Computed values

tetragonal intermetallic Sc₈Rh (#139) was studied in r²SCAN, where its worst-axis resistivity scaling figure of merit ρ_0 × λ equals 28.1 ×10⁻¹⁶ Ω m² and its spin polarization of the current equals -17 %.
triclinic intermetallic Pd₂Cu₄Au₅ (#2) was studied in r²SCAN, where its worst-axis resistivity scaling figure of merit ρ_0 × λ equals 14.8 ×10⁻¹⁶ Ω m².
Within r²SCAN, trigonal YZr₃C₂S₂ (#156) is found to have a worst-axis resistivity scaling figure of merit ρ_0 × λ of 67.2 ×10⁻¹⁶ Ω m².
tetragonal Nb₃Si₂ (niobium silicide) (#127) was studied in r²SCAN, where its worst-axis resistivity scaling figure of merit ρ_0 × λ equals 17.9 ×10⁻¹⁶ Ω m².
Within r²SCAN, tetragonal Zr₂CuAs₃ (zirconium copper arsenide) (#115) is found to have a worst-axis resistivity scaling figure of merit ρ_0 × λ of 53.1 ×10⁻¹⁶ Ω m².
tetragonal intermetallic TaAu₅ (#123) was studied in r²SCAN, where its worst-axis resistivity scaling figure of merit ρ_0 × λ equals 16.8 ×10⁻¹⁶ Ω m².
trigonal intermetallic Ir₂Pt (#164) was studied in r²SCAN, where its worst-axis resistivity scaling figure of merit ρ_0 × λ equals 5.74 ×10⁻¹⁶ Ω m².
Within r²SCAN, orthorhombic intermetallic Ni₃Pt₃Ga₂ (#47) is found to have a worst-axis resistivity scaling figure of merit ρ_0 × λ of 15.6 ×10⁻¹⁶ Ω m² and a spin polarization of the current of 2 %.
Within r²SCAN, tetragonal intermetallic Mg₅Al₂Sn (#140) is found to have a worst-axis resistivity scaling figure of merit ρ_0 × λ of 16.3 ×10⁻¹⁶ Ω m².
Within r²SCAN, monoclinic Bi₅Rh₂O₁₂ (bismuth rhodium oxide) (#12) is found to have a worst-axis resistivity scaling figure of merit ρ_0 × λ of 144 ×10⁻¹⁶ Ω m².
Ag6NiF12 (R-3) was studied in r2SCAN+U, where its worst-axis resistivity scaling figure of merit ρ_0 × λ equals 106 ×10⁻¹⁶ Ω m² and its spin polarization of the current equals -100 %.
Within r²SCAN, orthorhombic Rh₄SnAs₃ (rhodium tin arsenide) (#44) is found to have a worst-axis resistivity scaling figure of merit ρ_0 × λ of 27.8 ×10⁻¹⁶ Ω m².
NiRuPt6 (C2/m) was studied in r²SCAN, where its worst-axis resistivity scaling figure of merit ρ_0 × λ equals 9.83 ×10⁻¹⁶ Ω m² and its spin polarization of the current equals 14 %.
rhombohedral intermetallic BaLa₃ (#166) was studied in r²SCAN, where its worst-axis resistivity scaling figure of merit ρ_0 × λ equals 29.4 ×10⁻¹⁶ Ω m².
hexagonal Y₆WTe₂ (yttrium tungsten telluride) (#189) was studied in r2SCAN+rVV10, where its worst-axis resistivity scaling figure of merit ρ_0 × λ equals 34.2 ×10⁻¹⁶ Ω m².
tetragonal intermetallic Y₅Ag₃ (#123) was studied in r²SCAN, where its worst-axis resistivity scaling figure of merit ρ_0 × λ equals 162 ×10⁻¹⁶ Ω m².
Within r²SCAN, Mn2Co2NiPtAl2 (P-4m2) is found to have a worst-axis resistivity scaling figure of merit ρ_0 × λ of 15.7 ×10⁻¹⁶ Ω m² and a spin polarization of the current of 100 %.
Within r²SCAN, tetragonal intermetallic Ca₂Pt₄CuSn₃ (#115) is found to have a worst-axis resistivity scaling figure of merit ρ_0 × λ of 26.3 ×10⁻¹⁶ Ω m².
hexagonal intermetallic LaIr₄Zn (#187) was studied in r²SCAN, where its worst-axis resistivity scaling figure of merit ρ_0 × λ equals 22.1 ×10⁻¹⁶ Ω m².
Within r²SCAN, orthorhombic intermetallic Ca₄PdAl₃ (#25) is found to have a worst-axis resistivity scaling figure of merit ρ_0 × λ of 51.3 ×10⁻¹⁶ Ω m².
Within r²SCAN, LaMg14Al (P-6m2) is found to have a worst-axis resistivity scaling figure of merit ρ_0 × λ of 30.5 ×10⁻¹⁶ Ω m².
Within r²SCAN, Sc6CuGa5 (Cmmm) is found to have a worst-axis resistivity scaling figure of merit ρ_0 × λ of 24.5 ×10⁻¹⁶ Ω m².
Within r²SCAN, La3NiSn (P63/mmc) is found to have a worst-axis resistivity scaling figure of merit ρ_0 × λ of 26.3 ×10⁻¹⁶ Ω m².
tetragonal intermetallic Cu₉GaAl₂ (#123) was studied in r²SCAN, where its worst-axis resistivity scaling figure of merit ρ_0 × λ equals 7.72 ×10⁻¹⁶ Ω m².
Within r²SCAN, tetragonal intermetallic CaScAu₂ (#123) is found to have a worst-axis resistivity scaling figure of merit ρ_0 × λ of 10.7 ×10⁻¹⁶ Ω m².
Within r2SCAN+U, trirutile LiV₂F₆ is found to have a worst-axis resistivity scaling figure of merit ρ_0 × λ of 199 ×10⁻¹⁶ Ω m² and a spin polarization of the current of 100 %.
rhombohedral intermetallic Sc₄IrCu₃ (#166) was studied in r²SCAN, where its worst-axis resistivity scaling figure of merit ρ_0 × λ equals 11.8 ×10⁻¹⁶ Ω m².
Ag2Zn5Ga5 (C2/m) was studied in r²SCAN, where its worst-axis resistivity scaling figure of merit ρ_0 × λ equals 18.0 ×10⁻¹⁶ Ω m².
rhombohedral ScGaTe₂ (scandium gallium telluride) (#166) was studied in r2SCAN+rVV10, where its worst-axis resistivity scaling figure of merit ρ_0 × λ equals 268 ×10⁻¹⁶ Ω m².
Within r²SCAN, tetragonal intermetallic CaRh₂GaSn (#129) is found to have a worst-axis resistivity scaling figure of merit ρ_0 × λ of 23.4 ×10⁻¹⁶ Ω m².
Within r²SCAN, tetragonal intermetallic Hf₂Nb₂Au (#139) is found to have a worst-axis resistivity scaling figure of merit ρ_0 × λ of 17.4 ×10⁻¹⁶ Ω m².
Within r²SCAN, orthorhombic intermetallic CaPdAl₃ (#62) is found to have a worst-axis resistivity scaling figure of merit ρ_0 × λ of 37.7 ×10⁻¹⁶ Ω m².